Calculated properties

Crystal; Space group; Functional; Result
BiSbS3; Pnma; r²SCAN+rVV10; "quadrupole coupling size (Sb) 297 MHz; highest NQR line (Sb) 89.2 MHz"
CuZnP; C2, No. 5; r²SCAN; "quadrupole coupling size (Zn) 11.2 MHz; highest NQR line (Zn) 3.25 MHz; field gradient Vzz (P) 1.79 ×10²¹ V/m²; field gradient's asymmetry (P) 0.24"
LuCrO3; Pnma, No. 62; r²SCAN+U; "quadrupole coupling size (Cr) 2.80 MHz; highest NQR line (Cr) 1.43 MHz"
CrMnRu; Imma, No. 74; r²SCAN; "quadrupole coupling size (Mn) 29.3 MHz; highest NQR line (Mn) 8.76 MHz; field gradient Vzz (Ru) -1.43 ×10²¹ V/m²; field gradient's asymmetry (Ru) 0.89; quadrupole coupling size (Ru) 16.0 MHz; highest NQR line (Ru) 4.30 MHz"
TiNbP2; P-3m1, No. 164; r²SCAN; "quadrupole coupling size (Nb) 66.0 MHz; highest NQR line (Nb) 11.0 MHz; field gradient Vzz (P) 0.01 ×10²¹ V/m²"
CuPtS2; Pmna; r²SCAN; "quadrupole coupling size (S) 7.44 MHz; highest NQR line (S) 3.80 MHz"
Mg2PdSn2; I41/amd; r²SCAN; "quadrupole coupling size (Pd) 19.9 MHz; highest NQR line (Pd) 5.97 MHz; field gradient Vzz (Sn) 17.1 ×10²¹ V/m²; field gradient's asymmetry (Sn) 0.33"
Rb2CaCdAs2; P-4m2, No. 115; r²SCAN+rVV10; "quadrupole coupling size (Ca) 0.754 MHz; highest NQR line (Ca) 0.161 MHz; field gradient Vzz (Cd) 4.45 ×10²¹ V/m²; field gradient's asymmetry (Cd) 0.00; field gradient Vzz (As) -17.3 ×10²¹ V/m²; field gradient's asymmetry (As) 0.73"
Mn2Ni3P; R-3m, No. 166; r²SCAN; "quadrupole coupling size (Ni) 17.9 MHz; highest NQR line (Ni) 10.3 MHz; field gradient Vzz (P) -3.58 ×10²¹ V/m²; field gradient's asymmetry (P) 0.00"
Y4ScIn; P21/m; r²SCAN; "quadrupole coupling size (In) 70.4 MHz; highest NQR line (In) 11.6 MHz"
CoB; Cmcm, No. 63; r²SCAN; "quadrupole coupling size (B) 0.172 MHz; highest NQR line (B) 0.099 MHz"
BaSrMgZn; P4mm; r²SCAN; "quadrupole coupling size (Sr) 7.95 MHz; highest NQR line (Sr) 1.32 MHz; field gradient Vzz (Mg) -0.10 ×10²¹ V/m²; field gradient's asymmetry (Mg) 0.00; quadrupole coupling size (Mg) 0.481 MHz; highest NQR line (Mg) 0.144 MHz"
CuCoPtS4; Imma; r²SCAN; "quadrupole coupling size (Co) 34.3 MHz; highest NQR line (Co) 7.27 MHz"
Ba2ThPoO6; R-3; r²SCAN; "quadrupole coupling size (Th) 1301 MHz; highest NQR line (Th) 390 MHz; field gradient Vzz (Po) -0.65 ×10²¹ V/m²; field gradient's asymmetry (Po) 0.00; field gradient Vzz (O) 2.92 ×10²¹ V/m²; field gradient's asymmetry (O) 0.71"
La2Cu2O2SeS; P4mm; r²SCAN; "quadrupole coupling size (O) 0.499 MHz; highest NQR line (O) 0.149 MHz; field gradient Vzz (Se) 1.93 ×10²¹ V/m²; field gradient's asymmetry (Se) 0.00; field gradient Vzz (S) -2.50 ×10²¹ V/m²; field gradient's asymmetry (S) 0.00"
SrLaPd4Sn2; P-6m2; r²SCAN; "quadrupole coupling size (La) 52.7 MHz; highest NQR line (La) 11.3 MHz; field gradient Vzz (Sn) 13.8 ×10²¹ V/m²; field gradient's asymmetry (Sn) 0.00"